Compound & Symmetry & Functional & N(E$_F$) [per eV per atom] \\
\hline
Gd3YAu4 & Pmm2 & DFT (r2SCAN) & 0.66 \\